ScBiFe2O6 (R3), spins alternating (0001) planes / DFT-PBEsol / total magnetic moment per atom: 0.00 Bohr magnetons per atom
Co2B (I4/mcm) / PET-OMat-S (machine-learned potential) / formation enthalpy: -0.26 eV atom⁻¹
NiPd3 (P4/mmm, tetragonal) / DFT-r2SCAN / Ni atomic magnetic moment μ(Ni): 1.12 μB
NiCo4VS8 (R3m, rhombohedral), neutral cobalt-site vacancy (v_Co), lattice site 3a (0 0 0.24), μ_Co at the Co-rich limit / DFT-r2SCAN / unrelaxed defect formation energy: 1.88 eV
Be2Sn2As3P (C2, monoclinic), CB electrons / r2SCAN+SOC (remark: The undoped crystal's own electrons and holes change the coefficient by 10 μV/K or more up to 10¹⁸ per cm³ at 900 K, and the second set's often at heavier doping and lower temperature too. Those values hang on the gap, and on giving electrons and holes the same relaxation time. r2SCAN usually makes a gap too narrow. HSE06 gives these bands a gap of 1.26 eV) / Seebeck coefficient (1e+18 cm⁻³ doping, 900 K): -564 μV K⁻¹ / Seebeck coefficient (1e+19 cm⁻³ doping, 900 K): -430 μV K⁻¹ / Seebeck coefficient (1e+20 cm⁻³ doping, 900 K): -248 μV K⁻¹ / Seebeck coefficient (1e+21 cm⁻³ doping, 900 K): -132 μV K⁻¹
ScPt5Al (P4/mmm, tetragonal) / DFT-r2SCAN / bandgap calculated with spin–orbit coupling (SOC): 0.00 eV
Ca2MgAg4Al3 (P-4m2, tetragonal), titanium atom occupying a calcium lattice site (Ti_Ca), 12.5% Ti doping / PBEsol+DMFT / long-time d-shell moment in the paramagnet (maximum over sites): 0.418 μB / maximum instantaneous local moment of a d shell: 1.737 μB
MnNi5Ga2 (I4/mmm, tetragonal) / DFT-r2SCAN / shear modulus: 75.4 GPa / Young modulus: 198 GPa / Poisson ratio: 0.31 / mass density: 8.74 g/cc / K: 177 GPa / universal anisotropy index A^U: 2.1
SmAgSi (P-62m, hexagonal) / DFT-r2SCAN / mean atoms-in-molecules (AIM) basin volume for Sm: 18.9 Å³ / mean atoms-in-molecules (AIM) basin volume for Ag: 20.9 Å³ / mean atoms-in-molecules (AIM) basin volume for Si: 22.9 Å³
La6GeSb2S3 (C2/m, monoclinic) / r2SCAN+rVV10 / CIE 1976 lightness: 62 / a* value: -1 / CIELAB yellow-blue coordinate b*: -3 / CIE 1976 a,b chroma: 3
Ca2Cu3InGa4 (P-4m2, tetragonal) / DFT-r2SCAN / Ga 4s orbital occupancy per atom: 1.3 / centre of gravity of the occupied Ga 4s states with respect to the Fermi energy: -6.30 eV / Ga 4p orbital occupancy per atom: 2.6 / centre of gravity of the occupied Ga 4p states with respect to the Fermi energy: -2.67 eV
cubic Laves phase TmAl2 / DFT-r2SCAN / plasma energy: 4.00 eV / rms band velocity at the Fermi level: 4.42 ×10⁵ m/s / bulk resistivity × electron mean free path: 15.2 ×10⁻¹⁶ Ω m²